K2BiTi2NbO9 [Pmm2]
functional: r²SCAN
cell volume: 192.2 Å³
number of formula units Z: 1

Sc2AuC [P63/mmc]
functional: r²SCAN
volume of the unit cell: 134.1 Å³
number of formula units Z: 2

Pt2Ge [P63/mmc]
functional: PET-MAD-S 1.6 (machine-learned potential)
remark: doubtful: it relaxed to a cell whose proportions differ from the given one's by over 8%
unit cell volume (6 atoms): 91.67 Å³

LaPd [P21/m]
functional: LDA
cell volume (Z = 2): 95.12 Å³

Rb2LaDyS4 [P2/m]
functional: r2SCAN+rVV10
unit cell volume: 228.9 Å³
number of atoms in the cell: 8

Fe3Co2Pt [P-3m1]
functional: PBEsol
cell volume (6 atoms): 72.23 Å³

CuIn3I4 [I-43m]
functional: r2SCAN+rVV10
volume of the conventional unit cell (16 atoms): 545.1 Å³

Ba2MgB2S6 [C2/m]
functional: PBEsol
conventional cell volume: 480.0 Å³
number of formula units Z: 2

MgZr2Si [P4/mmm]
functional: SG4
conventional cell volume (Z = 1): 74.92 Å³

YGaSb2 [C2221]
functional: r²SCAN
volume of the conventional unit cell: 406.7 Å³
number of atoms in the cell: 16

LiZrRhSi [F-43m]
functional: PBEsol
unit cell volume: 229.6 Å³
number of atoms in the cell: 16

SrMnP2 [P21/m]
functional: r²SCAN
cell volume (Z = 2): 169.1 Å³

CaSc2ZrO6 [R-3]
functional: MS1
unit cell volume (hexagonal axes, Z = 3): 432.8 Å³

tetragonal BiOBr
functional: PBE+D3(BJ)
volume of the conventional unit cell (6 atoms): 125.7 Å³

BaIrZnIn [R3m]
functional: r²SCAN
unit cell volume (hexagonal axes): 313.8 Å³
number of atoms in the cell: 12

V3O [I-42m]
functional: r²SCAN
unit-cell volume (32 atoms): 358.3 Å³

Au3Sn2Pb [R32]
functional: HSE06
volume of the conventional unit cell (hexagonal axes): 858.9 Å³
number of formula units Z: 6

Hf6O9N2 [P1]
functional: PBE
volume of the conventional unit cell: 213.2 Å³
number of formula units Z: 1
volume per atom: 12.54 Å³

Mn3TeS2 [Ibam]
functional: r²SCAN
unit cell volume: 553.7 Å³
number of atoms in the cell: 24
volume per atom: 23.07 Å³

K2Nb2MoO9 [P1]
functional: r²SCAN
unit cell volume (28 atoms): 365.4 Å³

Rh3Pt [I4/mmm]
functional: PET-OMat-S (machine-learned potential)
volume of the conventional unit cell: 115.3 Å³
number of atoms in the cell: 8

C40 NbSi2 [P6222]
functional: r2SCANh
unit cell volume: 130.0 Å³
number of atoms in the cell: 9

BePo [F-43m]
functional: HSE06+D3
cell volume: 188.9 Å³
number of atoms in the cell: 8

Fe8O9(OH)6 [C2]
functional: r2SCAN+U+rVV10
unit cell volume (Z = 2): 521.4 Å³
volume per atom: 8.990 Å³